Calculated properties

compound, symmetry, functional, result
Sc11Ir4, Fm-3m, r2SCAN, hull distance 0.0 meV/atom; atomisation energy per atom 5.60 eV per atom; DOS at E_F 0.85 per eV per atom; bare Sommerfeld coefficient 30.1 mJ/(mol K²); D_calc 7.05 g/cc; formation energy per atom including spin-orbit coupling -0.745 eV per atom
Zr12AuAl3, P4/mmm, r2SCAN, hull distance 22 meV/atom; atomisation energy per atom 5.46 eV per atom; DOS at E_F 0.83 per eV per atom; bare Sommerfeld coefficient 31.4 mJ/(mol K²); D_calc 6.81 g/cc; formation energy per atom including spin-orbit coupling -0.310 eV per atom
CoSbTe3, Pnma, r2SCAN+rVV10, hull distance 67 meV/atom; atomisation energy per atom 3.16 eV per atom; DOS at E_F 0.03 per eV per atom; bare Sommerfeld coefficient 0.40 mJ/(mol K²); D_calc 7.13 g/cc; formation energy per atom including spin-orbit coupling -0.093 eV per atom
NdRh2Si2, I4/mmm, r2SCAN, hull distance 0.0 meV/atom; DOS at E_F 0.49 per eV per atom; bare Sommerfeld coefficient 5.80 mJ/(mol K²); D_calc 7.96 g/cc
Y6Te2S, C2/m, r2SCAN+rVV10, hull distance 15 meV/atom; atomisation energy per atom 5.02 eV per atom; DOS at E_F 0.75 per eV per atom; bare Sommerfeld coefficient 15.93 mJ/(mol K²); D_calc 5.57 g/cc; formation energy per atom including spin-orbit coupling -1.221 eV per atom
ScRh3Al2, P4/mmm, r2SCAN, hull distance 52 meV/atom; atomisation energy per atom 5.70 eV per atom; DOS at E_F 0.27 per eV per atom; bare Sommerfeld coefficient 3.78 mJ/(mol K²); D_calc 7.90 g/cc
SrPd2In2, C2/m, r2SCAN, hull distance 56 meV/atom; atomisation energy per atom 3.61 eV per atom; DOS at E_F 0.46 per eV per atom; bare Sommerfeld coefficient 5.40 mJ/(mol K²); D_calc 7.34 g/cc
LaMg14Al, P-6m2, r2SCAN, hull distance 112 meV/atom; atomisation energy per atom 1.93 eV per atom; DOS at E_F 0.48 per eV per atom; bare Sommerfeld coefficient 18.2 mJ/(mol K²); D_calc 2.23 g/cc
CuNi2S3, Fdd2, r2SCAN, hull distance 43 meV/atom; atomisation energy per atom 4.06 eV per atom; DOS at E_F 0.63 per eV per atom; bare Sommerfeld coefficient 9.00 mJ/(mol K²); D_calc 4.62 g/cc
ScFe2NiC, P4/mmm, r2SCAN, hull distance 190 meV/atom; atomisation energy per atom 5.25 eV per atom; DOS at E_F 0.57 per eV per atom; bare Sommerfeld coefficient 6.70 mJ/(mol K²); D_calc 6.41 g/cc
CeNiIn4, Cmcm, r2SCAN, hull distance 0.0 meV/atom; atomisation energy per atom 3.50 eV per atom; DOS at E_F 0.40 per eV per atom; bare Sommerfeld coefficient 5.70 mJ/(mol K²); D_calc 8.05 g/cc
BaSrGa2, P4/mmm, r2SCAN, hull distance 113 meV/atom; atomisation energy per atom 2.76 eV per atom; DOS at E_F 0.54 per eV per atom; bare Sommerfeld coefficient 5.08 mJ/(mol K²); D_calc 4.79 g/cc
BaCuSi, P4/nmm, r2SCAN+rVV10, hull distance 66 meV/atom; atomisation energy per atom 4.04 eV per atom; DOS at E_F 0.48 per eV per atom; bare Sommerfeld coefficient 3.39 mJ/(mol K²); D_calc 4.55 g/cc
CaScAg6, C2/m, r2SCAN, hull distance 67 meV/atom; atomisation energy per atom 3.08 eV per atom; DOS at E_F 0.47 per eV per atom; bare Sommerfeld coefficient 8.80 mJ/(mol K²); D_calc 7.94 g/cc
MnFeSb, Pnma, r2SCAN, hull distance 119 meV/atom; atomisation energy per atom 3.52 eV per atom; DOS at E_F 0.32 per eV per atom; bare Sommerfeld coefficient 2.25 mJ/(mol K²); D_calc 7.24 g/cc; formation energy per atom including spin-orbit coupling -0.035 eV per atom
PdAuSb, I4mm, r2SCAN, hull distance 133 meV/atom; atomisation energy per atom 3.51 eV per atom; DOS at E_F 0.35 per eV per atom; bare Sommerfeld coefficient 2.49 mJ/(mol K²); D_calc 12.54 g/cc; formation energy per atom including spin-orbit coupling -0.145 eV per atom
Sc3GeTe2, Fddd, r2SCAN, hull distance 0.0 meV/atom; atomisation energy per atom 4.68 eV per atom; DOS at E_F 0.43 per eV per atom; bare Sommerfeld coefficient 6.06 mJ/(mol K²); D_calc 5.32 g/cc; formation energy per atom including spin-orbit coupling -1.257 eV per atom
CaLa2Ag2, P4/mbm, r2SCAN, hull distance 27 meV/atom; atomisation energy per atom 3.35 eV per atom; DOS at E_F 1.32 per eV per atom; bare Sommerfeld coefficient 15.60 mJ/(mol K²); D_calc 5.85 g/cc
Nb2FePt9, P4/mmm, r2SCAN, hull distance 34 meV/atom; atomisation energy per atom 6.27 eV per atom; DOS at E_F 0.27 per eV per atom; bare Sommerfeld coefficient 7.8 mJ/(mol K²); D_calc 17.97 g/cc; formation energy per atom including spin-orbit coupling -0.528 eV per atom
SrMgCu2Ga2, P-3m1, r2SCAN, hull distance 32 meV/atom; atomisation energy per atom 3.16 eV per atom; DOS at E_F 0.34 per eV per atom; bare Sommerfeld coefficient 4.86 mJ/(mol K²); D_calc 5.37 g/cc
BaCaPt2Zn2, P-3m1, r2SCAN, hull distance 22 meV/atom; atomisation energy per atom 3.85 eV per atom; DOS at E_F 0.35 per eV per atom; bare Sommerfeld coefficient 4.92 mJ/(mol K²); D_calc 8.36 g/cc; formation energy per atom including spin-orbit coupling -0.743 eV per atom
CsPtGa, Cmme, r2SCAN+rVV10, hull distance 25 meV/atom; atomisation energy per atom 3.75 eV per atom; DOS at E_F 0.40 per eV per atom; bare Sommerfeld coefficient 2.85 mJ/(mol K²); D_calc 5.25 g/cc; formation energy per atom including spin-orbit coupling -0.412 eV per atom
Li2IrPtCd2In2, P-4m2, r2SCAN, hull distance 7 meV/atom; atomisation energy per atom 3.30 eV per atom; DOS at E_F 0.32 per eV per atom; bare Sommerfeld coefficient 5.92 mJ/(mol K²); D_calc 10.42 g/cc; formation energy per atom including spin-orbit coupling -0.420 eV per atom
MnHf3N4, I4/mmm, r2SCAN, hull distance 19 meV/atom; atomisation energy per atom 6.81 eV per atom; DOS at E_F 0.21 per eV per atom; bare Sommerfeld coefficient 3.92 mJ/(mol K²); D_calc 11.77 g/cc; formation energy per atom including spin-orbit coupling -1.617 eV per atom
Ti6MoCu, I4/mmm, r2SCAN, hull distance 49 meV/atom; atomisation energy per atom 4.73 eV per atom; DOS at E_F 1.06 per eV per atom; bare Sommerfeld coefficient 19.92 mJ/(mol K²); D_calc 5.72 g/cc
BiInS2, P21/m, r2SCAN+rVV10, hull distance 23 meV/atom; atomisation energy per atom 3.39 eV per atom; DOS at E_F 0.01 per eV per atom; bare Sommerfeld coefficient 0.08 mJ/(mol K²); D_calc 6.10 g/cc; formation energy per atom including spin-orbit coupling -0.536 eV per atom
AgZn14Al, Amm2, r2SCAN, hull distance 28 meV/atom; atomisation energy per atom 1.68 eV per atom; DOS at E_F 0.21 per eV per atom; bare Sommerfeld coefficient 7.7 mJ/(mol K²); D_calc 7.37 g/cc
Ba3RhAu, P21/m, r2SCAN, hull distance 46 meV/atom; atomisation energy per atom 3.40 eV per atom; DOS at E_F 0.82 per eV per atom; bare Sommerfeld coefficient 9.70 mJ/(mol K²); D_calc 6.43 g/cc; formation energy per atom including spin-orbit coupling -0.406 eV per atom
CaPd3Te, P21/m, r2SCAN, hull distance 163 meV/atom; atomisation energy per atom 3.94 eV per atom; DOS at E_F 0.43 per eV per atom; bare Sommerfeld coefficient 5.05 mJ/(mol K²); D_calc 8.20 g/cc; formation energy per atom including spin-orbit coupling -0.598 eV per atom
Cu8Ge2As, Immm, r2SCAN, hull distance 81 meV/atom; atomisation energy per atom 3.73 eV per atom; DOS at E_F 0.25 per eV per atom; bare Sommerfeld coefficient 6.6 mJ/(mol K²); D_calc 8.35 g/cc
Ca2Pt5Si3, Ibam, r2SCAN, hull distance 17 meV/atom; atomisation energy per atom 5.67 eV per atom; DOS at E_F 0.52 per eV per atom; bare Sommerfeld coefficient 12.3 mJ/(mol K²); D_calc 10.63 g/cc; formation energy per atom including spin-orbit coupling -0.989 eV per atom
BaZr2N3, Immm, r2SCAN, hull distance 46 meV/atom; atomisation energy per atom 6.26 eV per atom; DOS at E_F 0.28 per eV per atom; bare Sommerfeld coefficient 3.96 mJ/(mol K²); D_calc 6.33 g/cc